Computed values

Co2LiGe (space group Fm-3m) / DFT-r2SCAN (remark: doubtful: the average over energy may be far from the value at the Fermi level itself, and can even change the other way) / density of states within about 0.4 eV of the Fermi level 0.621 states/eV per atom
Ta2PdSb3 (space group P-4m2), on the lattice of Hf2PdSb3 / HSE12s / computed band gap 0.00 eV
C12H14Cl2N2Pd (space group P-1) / r2SCAN+rVV10 / nearest neighbours (H–C) 1.08 Å / nearest neighbours (N–C) 1.34 Å / nearest neighbours (N–Pd) 2.02 Å / nearest neighbours (Pd–Cl) 2.31 Å
Cr3Mn4V (space group Pmmm) / DFT-r2SCAN (remark: may be wrong, to judge by measurements) / Curie temperature 2560 K / mean field temperature 3240 K / Curie Weiss temperature -4690 K / magnon bandwidth 907 meV
As2BeSi (space group Pna2_1) / r2SCAN+rVV10 / bulk modulus 85 GPa
AuCuDy2Sr2Te6 (space group P2_1/m) / DFT-HSE06 (remark: 4f levels left out) / computed band gap 1.21 eV
CuGaSeTe (space group I2_12_12_1) / r2SCAN+rVV10 / mean on site force constant (Cu) 68 N/m / mean on site force constant (Ga) 137 N/m / mean on site force constant (Te) 148 N/m / mean on site force constant (Se) 133 N/m
CaRh2Zn3 (space group P6/mmm) / DFT-r2SCAN / states at the Fermi level per eV per atom of its element (Ca 3d) 0.19 / states at the Fermi level per eV per atom of its element (Rh 4d) 0.30 / states at the Fermi level per eV per atom of its element (Zn 3d) 0.008